{"formula": "bilayer with WSSe on top of WSi2N4", "xc": "r2SCAN+rVV10 with HSE06 band edges", "remark": "this method failed a lab check: barrier for holes", "valence band discontinuity ΔEv (positive if higher in the bottom layer) [eV]": -0.499}
{"formula": "Cs3Zn2CoF9", "sg": "R-3m", "xc": "r2SCAN+U", "magnetization [T]": 0.14}
{"formula": "Be2CdZn2S5", "sg": "R3m, No. 160", "case": "at 4 GPa", "xc": "hybrid DFT (HSE06)", "calculated direct gap Eg,dir [eV]": 3.309}
{"formula": "YCu2Zn5", "sg": "Immm, No. 71", "xc": "DFT (r2SCAN)", "remark": "metallic, and in good metals electrons carry most of the heat", "Pugh's ratio B/G": 3.15, "speed of sound (longitudinal) [km s⁻¹]": 4.34, "transverse sound velocity [km s⁻¹]": 2.05, "vm [km s⁻¹]": 2.31, "θ_Debye [K]": 274, "theoretical minimum κL [W/m·K]": 0.75}
{"formula": "BaSr3In4", "sg": "P4/mmm", "xc": "DFT (r2SCAN)", "optical dielectric constant (real part, 633 nm)": -6.4, "imaginary part of the dielectric constant at a wavelength of 633 nm": 12}
{"formula": "IrGeAs", "sg": "P21/c, No. 14", "xc": "GW (G0W0 from HSE06)", "Z(VBM)": 0.80, "quasiparticle weight at the conduction band minimum": 0.78}
{"formula": "MgRh2CuB", "sg": "P4/mmm, No. 123", "xc": "hybrid DFT (HSE06)", "remark": "without LO-TO splitting", "maximum zone-center phonon frequency (no LO-TO splitting) [cm^-1]": 644}
{"formula": "In4AlAs5", "sg": "R3m, No. 160", "xc": "DFT-PBEsol", "lowest zone-center optical phonon frequency (negative if imaginary) [cm^-1]": 31.66}
{"formula": "ZrRu2Zn", "sg": "P4/mmm, No. 123", "xc": "DFT (r2SCAN)", "mean atomic volume [Å³ per atom]": 15.2}
{"formula": "C3H10HgI3N", "sg": "P21/c, No. 14", "xc": "r2SCAN+rVV10", "formation energy relative to the convex hull [meV per atom]": 64, "cohesive energy (E_coh) [eV atom⁻¹]": 3.40, "mass density [g/cm³]": 3.63, "SOC-corrected formation energy [eV atom⁻¹]": -0.263}
{"formula": "CsZn2SnP3", "sg": "Ama2, No. 40", "xc": "DFT (r2SCAN)", "calculated Eg (direct) [eV]": 0.57}
{"formula": "Sc2VCo3", "sg": "R-3m, No. 166", "xc": "DFT (r2SCAN)", "electrical resistivity along the a axis at room temperature [μΩ·cm]": 20, "ρc(300 K) [μΩ·cm]": 14}